## Sn3Zr9C8 [R-3m, No. 166]
r²SCAN results
total spin moment per formula unit: 0.00 μB